Simulation summary

RhCu3 (Pmm2, #25) by AM05 → unit cell volume (4 atoms) 48.13 Å³, volume per atom 12.03 Å³
NaYO2 (R-3m) by DFT (PBEsol) → volume of the unit cell (hexagonal axes) 163.4 Å³, number of atoms in the cell 12
B3 CaSe by r2SCAN+rVV10 → volume of the conventional unit cell (8 atoms) 278.6 Å³, volume per atom 34.83 Å³
Cs2LiNpBr6 (Fm-3m, #225) by r2SCAN+rVV10 → unit-cell volume (40 atoms) 1375 Å³
CaZn2Al2 (I4/mmm, #139) by DFT (r2SCAN) → cell volume V (10 atoms) 189.9 Å³
AgZnGa2 (Cmcm) by PET-MAD-S 1.6 (machine-learned potential) → volume of the conventional unit cell 286.5 Å³, number of formula units Z 4
Zn5Te4Se (P2_1, #4) by DFT (r2SCAN) → cell volume V (20 atoms) 546.8 Å³
RbKMo2F6 (I422, #97) by r2SCAN+U → cell volume 374.2 Å³, number of formula units Z 2
theta-Ni2Si (P63/mmc) by DFT (PBE) → cell volume (6 atoms) 66.11 Å³
BaPdCuSn2 (P4/nmm, #129) by DFT (r2SCAN) → volume of the unit cell (Z = 2) 240.4 Å³
CdPb3Te4 (Pmm2) by DFT (r2SCAN) → unit cell volume (8 atoms) 271.0 Å³
Cs2PtAs2 (Cmcm, #63) by HSEsol → unit cell volume 660.6 Å³, number of formula units Z 4
InGaSe2 (P6_3mc, #186) by PBE+D3(BJ) → unit cell volume (8 atoms) 215.3 Å³
CsLiS (P-6m2, #187) by PBEsol+D3(BJ) → cell volume V 75.61 Å³, number of atoms in the cell 3
ReRu2 (P6_3/mmc, #194) by DFT (PBEsol) → unit cell volume (Z = 2) 82.41 Å³, volume per atom 13.73 Å³
SnPbTi2O6 (P4mm, #99) by DFT (PBE) → volume of the conventional unit cell 140.7 Å³, number of formula units Z 1
Fe2AlSi (Fm-3m, #225) by DFT (r2SCAN) → volume of the conventional unit cell (16 atoms) 170.9 Å³, volume per atom 10.68 Å³
RuCo2Si3 (P4/mmm) by DFT (PBEsol) → unit cell volume 66.50 Å³, number of atoms in the cell 6
Ti3Mo2Al (P4/mmm, #123) by DFT (r2SCAN) → unit cell volume (Z = 1) 95.99 Å³
LiFePdF6 (P4_2nm, #102) by DFT (r2SCAN) → volume of the unit cell (Z = 2) 213.5 Å³, volume per atom 11.86 Å³
Ti3SnO8 (Immm) by rigid-ion Morse (force field) → unit cell volume (24 atoms) 260.2 Å³, volume per atom 10.84 Å³
Pb2NbO4 (I4/mmm, #139) by BEEF-vdW → cell volume (14 atoms) 219.2 Å³
RbNaBr2 (P4/nmm, #129) by PET-MAD-S 1.6 (machine-learned potential) → unit cell volume 291.6 Å³, number of formula units Z 2
Sc2ZrSiO7 (Cmc2_1, #36) by DFT (PBE) → cell volume (44 atoms) 506.7 Å³, volume per atom 11.52 Å³